Cr3P (Pm-3n) by DFT (r2SCAN) -> energy above hull (E_hull) 128 meV/atom, E_coh 3.64 eV/atom, DOS at the Fermi level 0.65 per eV per atom, γ_band 6.12 mJ/(mol K²), theoretical density 7.16 g/cm³ [experiment: Cr3P (tetragonal, I-4): density = 6.1 g/cm³]
Pd7Pt5 (C2/m) by DFT (r2SCAN) -> energy above hull (E_hull) 56 meV/atom, E_coh 4.74 eV/atom, DOS at the Fermi level 1.38 per eV per atom, γ_band 39.0 mJ/(mol K²), theoretical density 15.64 g/cm³, ΔEf with SOC 0.018 eV/atom
La4Bi3N2 (C2/m) by r2SCAN+rVV10 -> energy above hull (E_hull) 109 meV/atom, E_coh 5.04 eV/atom, DOS at the Fermi level 0.45 per eV per atom, γ_band 9.54 mJ/(mol K²), theoretical density 7.37 g/cm³, ΔEf with SOC -1.261 eV/atom
NbAu4 (I4/m), -1.6% [001] uniaxial strain by PBEsol+DMFT -> Sommerfeld constant 16.445 mJ/(mol K²)
Hf2TiNi2Pd2As4 (Pm) by DFT (r2SCAN) -> energy above hull (E_hull) 24 meV/atom, E_coh 5.01 eV/atom, DOS at the Fermi level 0.14 per eV per atom, γ_band 3.7 mJ/(mol K²), theoretical density 9.43 g/cm³, ΔEf with SOC -0.785 eV/atom
AgC2N3 (P3_121) by r2SCAN+rVV10 -> heat capacity Cv at 50 K 34.8 J/(mol K), heat capacity Cv at 100 K 60.0 J/(mol K), heat capacity Cv at 200 K 85.8 J/(mol K), heat capacity Cv at 298 K 100.8 J/(mol K), heat capacity Cv at 600 K 121.8 J/(mol K), heat capacity Cv at 1000 K 134.4 J/(mol K)
ZrSnTe (P4/nmm) by PET-OMAD-S (machine-learned potential) -> entropy at 298.15 K 114.21 J/(mol K)
Mg5TiSn2 (C222), on the lattice of Mg5TiAl2 by PBEsol+DMFT -> Sommerfeld constant 23.840 mJ/(mol K²)
Cr3Ta8O24 (Imm2) by r2SCAN+U -> energy above hull (E_hull) 85 meV/atom, DOS at the Fermi level 0.07 per eV per atom, γ_band 5.6 mJ/(mol K²), theoretical density 8.08 g/cm³, ΔEf with SOC -2.930 eV/atom
Ca4IrAu (C2/c) by DFT (r2SCAN) -> energy above hull (E_hull) 0.0 meV/atom, E_coh 3.67 eV/atom, DOS at the Fermi level 0.49 per eV per atom, γ_band 6.90 mJ/(mol K²), theoretical density 5.42 g/cm³, ΔEf with SOC -0.518 eV/atom
CaMg2Au2Ga2 (R-3m) by DFT (r2SCAN) -> energy above hull (E_hull) 33 meV/atom, E_coh 3.15 eV/atom, DOS at the Fermi level 0.36 per eV per atom, γ_band 5.88 mJ/(mol K²), theoretical density 7.18 g/cm³, ΔEf with SOC -0.597 eV/atom
Ti2NiSi2 (C2/m) by DFT (r2SCAN) -> energy above hull (E_hull) 32 meV/atom, E_coh 5.48 eV/atom, DOS at the Fermi level 0.67 per eV per atom, γ_band 7.85 mJ/(mol K²), theoretical density 5.06 g/cm³
amorphous Si40Se60 by r2SCAN+rVV10 (remark: a learned potential made the glass) -> vibrational entropy at 300 K 3.96 k_B per atom, vibrational zero-point energy 41.6 meV/atom
La6Co13In (I4/mcm) by DFT (r2SCAN) -> energy above hull (E_hull) 18 meV/atom, E_coh 4.46 eV/atom, DOS at the Fermi level 0.68 per eV per atom, γ_band 32.2 mJ/(mol K²), theoretical density 7.46 g/cm³
CaPd2Si (Pnma) by r2SCAN, quasi-harmonic to first order, at constant pressure, with the electrons' part, if any -> r2SCAN isobaric heat capacity at 300 K 96.4 J/(mol K)
Na4ScSbO6 (C2) by DFT (r2SCAN) -> heat capacity Cv at 50 K 25 J/(mol K), heat capacity Cv at 100 K 91 J/(mol K), heat capacity Cv at 200 K 191 J/(mol K), heat capacity Cv at 298 K 239 J/(mol K), heat capacity Cv at 600 K 282 J/(mol K), heat capacity Cv at 1000 K 293 J/(mol K)
Pd7SbAs2 (I4/mmm) by DFT (r2SCAN) -> energy above hull (E_hull) 20 meV/atom, E_coh 4.08 eV/atom, DOS at the Fermi level 0.51 per eV per atom, γ_band 12.1 mJ/(mol K²), theoretical density 10.19 g/cm³, ΔEf with SOC -0.378 eV/atom
SrAc3Fe4O12 (Amm2) by r2SCAN+U -> energy above hull (E_hull) 5 meV/atom, DOS at the Fermi level 0.10 per eV per atom, γ_band 4.8 mJ/(mol K²), theoretical density 7.93 g/cm³, ΔEf with SOC -2.689 eV/atom
ordered SrMg0.8Zn0.2 (P4/mmm) by DFT (r2SCAN) -> energy above hull (E_hull) 42 meV/atom, E_coh 1.79 eV/atom, DOS at the Fermi level 0.82 per eV per atom, γ_band 3.86 mJ/(mol K²), theoretical density 2.83 g/cm³
MgRh6As4 (P-6m2) by DFT (r2SCAN) -> energy above hull (E_hull) 24 meV/atom, E_coh 4.74 eV/atom, DOS at the Fermi level 0.44 per eV per atom, γ_band 11.6 mJ/(mol K²), theoretical density 9.37 g/cm³
amorphous In59Ga22Al19 oxide by r2SCAN+rVV10 (remark: a learned potential made the glass) -> vibrational entropy at 300 K 2.44 k_B per atom, vibrational zero-point energy 68.1 meV/atom
Sr8Ca (I4/mmm) by DFT (r2SCAN) -> energy above hull (E_hull) 10 meV/atom, E_coh 1.82 eV/atom, DOS at the Fermi level 0.74 per eV per atom, γ_band 15.57 mJ/(mol K²), theoretical density 2.47 g/cm³
Y3Pt2Si4 (C2/m) by DFT (r2SCAN) -> energy above hull (E_hull) 9 meV/atom, E_coh 5.86 eV/atom, DOS at the Fermi level 0.40 per eV per atom, γ_band 8.46 mJ/(mol K²), theoretical density 7.20 g/cm³, ΔEf with SOC -1.144 eV/atom
IrAu3Zn4 (P4/mmm) by DFT (r2SCAN) -> energy above hull (E_hull) 14 meV/atom, E_coh 3.14 eV/atom, DOS at the Fermi level 0.24 per eV per atom, γ_band 4.48 mJ/(mol K²), theoretical density 14.41 g/cm³, ΔEf with SOC -0.228 eV/atom
Gd3YO6 (R-3) by r2SCAN, quasi-harmonic to first order, at constant pressure, with the electrons' part, if any -> r2SCAN isobaric heat capacity at 300 K 209 J/(mol K)
Y3RuAg (C2/m) by DFT (r2SCAN) -> energy above hull (E_hull) 28 meV/atom, E_coh 4.62 eV/atom, DOS at the Fermi level 0.60 per eV per atom, γ_band 7.05 mJ/(mol K²), theoretical density 6.43 g/cm³
ordered InAs0.5P0.5 (P-4m2) by harmonic phonons in HSE06 (as a correction to r2SCAN's) -> HSE06 vibrational entropy S_vib at 298 K 69.2 J/(mol K), lattice heat capacity at 298 K from HSE06 harmonic phonons 46.2 J/(mol K), high-to-low edge ratio of the lowest-lying vibrational band gap with the HSE06 hybrid functional (1 for a gapless spectrum) 1.16, ω_max(Γ) (HSE06, no LO-TO splitting) 302 cm^-1, frequency of the most unstable phonon mode in HSE06 (negative, or 0 if all modes are stable) 0 cm^-1, wavenumber of the lowest-lying q = 0 optical phonon at the HSE06 level (negative for an unstable mode) 64 cm^-1
RbAs (P212121) by r2SCAN+rVV10 -> heat capacity Cv at 50 K 27.4 J/(mol K), heat capacity Cv at 100 K 40.8 J/(mol K), heat capacity Cv at 200 K 47.2 J/(mol K), heat capacity Cv at 298 K 48.6 J/(mol K), heat capacity Cv at 600 K 49.6 J/(mol K), heat capacity Cv at 1000 K 49.8 J/(mol K)
CaAl4Te7 (Pmn21) by r2SCAN+rVV10 -> heat capacity Cv at 50 K 124 J/(mol K), heat capacity Cv at 100 K 197 J/(mol K), heat capacity Cv at 200 K 259 J/(mol K), heat capacity Cv at 298 K 280 J/(mol K), heat capacity Cv at 600 K 294 J/(mol K), heat capacity Cv at 1000 K 298 J/(mol K)
IrMn2Al3 (P4/mmm) by PBEsol+DMFT -> Sommerfeld constant 72.00 mJ/(mol K²)
PdCuBr6 (C2/m), sheet, 1 layer by PBEsol+DMFT -> Sommerfeld constant 22.248 mJ/(mol K²)
Hf2ZrTi3N6 (C2/m), at 3 GPa by PBEsol+DMFT -> Sommerfeld constant 11.58 mJ/(mol K²)